DFT results

- CaIrO6Rh [P-31c, no. 163]: r²SCAN bulk over shear modulus 2.30, longitudinal sound speed 5.28 km/s, transverse sound speed 2.77 km/s, mean sound speed 3.10 km/s, Debye temperature 395 K, minimum lattice thermal conductivity 1.1 W/(m K)